Task: estimate the r2SCAN result for HfZrTiN3 [P3m1].
Answer: volume of the unit cell 132.9 Å³, number of formula units Z 2 and volume per atom 11.08 Å³

Task: estimate the r2SCAN result for Cd3ZnS3Te [Cm].
Answer: volume of the unit cell 417.5 Å³ and number of formula units Z 2

Q: What does r2SCAN give for VMoC2 [R-3m]?
A: The volume of the unit cell (hexagonal axes, 24 atoms) is 233.3 Å³ and the volume per atom is 9.720 Å³.

Q: What does LDA give for CoNiSbI [P3m1]?
A: The volume of the unit cell is 85.34 Å³, the number of atoms in the cell is 4 and the volume per atom is 21.33 Å³.

Q: What does HSE06+D3 give for Ga2SeS [Cm]?
A: The volume of the unit cell is 197.6 Å³ and the number of atoms in the cell is 8.

Q: What does r2SCAN give for Ti4NiC2 [I4/mmm]?
A: The volume of the unit cell (14 atoms) is 173.9 Å³.

Q: What does rev-vdW-DF2 give for Cs2P2S6 [Immm]?
A: The volume of the unit cell (Z = 2) is 587.4 Å³.

Task: estimate the MACE-MPA-0+D3(BJ) (machine-learned potential) result for Ag2HgSnS2Te2 [Fmm2].
Answer: volume of the unit cell 914.4 Å³ and number of atoms in the cell 32

Q: What does PBE give for full-Heusler Fe2TiGe [Fm-3m]?
A: The volume of the unit cell is 193.4 Å³ and the number of formula units Z is 4.

Q: What does PET-OMat-S (machine-learned potential) give for Sr2HfZrO6 [P4/mmm]?
A: The volume of the unit cell is 143.5 Å³, the number of formula units Z is 1 and the volume per atom is 14.35 Å³.

Task: estimate the HISS result for Mg3PtCu2 [P4/mmm].
Answer: volume of the unit cell 94.02 Å³, number of atoms in the cell 6 and volume per atom 15.67 Å³

Task: estimate the r2SCAN result for Cr2Mn3Al [P4/mmm].
Answer: volume of the unit cell 85.38 Å³ and number of formula units Z 1

Task: estimate the r2SCAN+rVV10 result for BiAl3O6 [P-3].
Answer: volume of the unit cell 226.6 Å³ and number of atoms in the cell 20

Task: estimate the PBE+D3 result for Cs3HI2 [P4/mmm].
Answer: volume of the unit cell 347.8 Å³ and number of atoms in the cell 6

Task: estimate the PET-OMAD-S (machine-learned potential) result for RbKNaP [P63mc].
Answer: volume of the unit cell 252.0 Å³ and number of atoms in the cell 8

Task: estimate the r2SCAN result for Al2GaP3 [R3].
Answer: volume of the unit cell (hexagonal axes) 737.1 Å³ and number of atoms in the cell 36

Task: estimate the LDA result for TiPdAu [I4mm].
Answer: volume of the unit cell (6 atoms) 91.34 Å³

Task: estimate the r2SCAN result for BaLa2AlO4N [I4/mcm].
Answer: volume of the unit cell (36 atoms) 553.0 Å³ and volume per atom 15.36 Å³

Q: What does PET-OMat-S+D3(BJ) (machine-learned potential) give for ZrTiO4 [Pmn21]?
A: The volume of the unit cell is 229.3 Å³ and the number of atoms in the cell is 12.

Task: estimate the HSE06 result for Ag6CdGa [P4/mmm].
Answer: volume of the unit cell (8 atoms) 142.5 Å³

Task: estimate the PET-OMat-S (machine-learned potential) result for dihafnium selenide (Hf2Se) [P63/mmc].
Answer: volume of the unit cell (Z = 2) 126.8 Å³

Q: What does MACE-MPA-0 (machine-learned potential) give for Fe8CN [Fm-3m]?
A: The volume of the unit cell (Z = 4) is 429.2 Å³.

Q: What does r2SCAN give for SrZn3Ga [I4mm]?
A: The volume of the unit cell is 200.7 Å³ and the number of formula units Z is 2.

Q: What does PBEsol give for HgZn5S4Te2 [Cm]?
A: The volume of the unit cell is 549.7 Å³ and the number of atoms in the cell is 24.